First-principles data

| compound | symmetry | method | result |
|---|---|---|---|
| Pt6AgB3 | Cm, #8 | r2SCAN | DOS at the Fermi level (SOC included) 0.33 per eV per atom |
| Ta2Nb9 | C2/m | r2SCAN | DOS at the Fermi level (SOC included) 1.39 per eV per atom; SOC-corrected cohesive energy 6.57 eV atom⁻¹ |
| Ba3MgIr2O9 | P63/mmc | r2SCAN | DOS at the Fermi level (SOC included) 0.54 per eV per atom |
| Ca2Ni2Ir | C2/c, #15 | r2SCAN | DOS at the Fermi level (SOC included) 0.60 per eV per atom; SOC-corrected cohesive energy 4.17 eV atom⁻¹ |
| RuCuSn4 | I4/mcm, #140 | r2SCAN | DOS at the Fermi level (SOC included) 0.43 per eV per atom |
| GaSn | Cmcm, #63 | r2SCAN | DOS at the Fermi level (SOC included) 0.44 per eV per atom |
| YIr2GeSi | P4/nmm | r2SCAN | DOS at the Fermi level (SOC included) 0.44 per eV per atom |
| Y6SnAs2S3 | C2/m, #12 | r2SCAN | DOS at the Fermi level (SOC included) 0.31 per eV per atom |
| Ni3Sb2Te2 | Cm | r2SCAN | DOS at the Fermi level (SOC included) 0.48 per eV per atom |
| Ta5Mn3 | P4/mmm, #123 | r2SCAN | DOS at the Fermi level (SOC included) 0.30 per eV per atom; SOC-corrected cohesive energy 6.01 eV atom⁻¹ |
| Ba6AuI3Br2 | C2/m, #12 | r2SCAN+rVV10 | DOS at the Fermi level (SOC included) 0.60 per eV per atom |
| PdSb2 | Pnnm, #58 | r2SCAN | DOS at the Fermi level (SOC included) 0.40 per eV per atom |
| B2 TaRu | Pm-3m, #221 | r2SCAN | DOS at the Fermi level (SOC included) 1.02 per eV per atom; SOC-corrected cohesive energy 7.15 eV atom⁻¹ |
| Mg3In4Sn | C2/m, #12 | r2SCAN | DOS at the Fermi level (SOC included) 0.44 per eV per atom |
| Y3Ir2Pd | Cmmm, #65 | r2SCAN | DOS at the Fermi level (SOC included) 0.39 per eV per atom |
| NiScInTe3 | Cmcm, #63 | r2SCAN+rVV10 | DOS at the Fermi level (SOC included) 0.47 per eV per atom |
| ordered Ta1.5Nb1.5Sb | Pmm2, #25 | r2SCAN | DOS at the Fermi level (SOC included) 0.29 per eV per atom |
| YZrTe3 | C2/m, #12 | r2SCAN+rVV10 | DOS at the Fermi level (SOC included) 0.50 per eV per atom |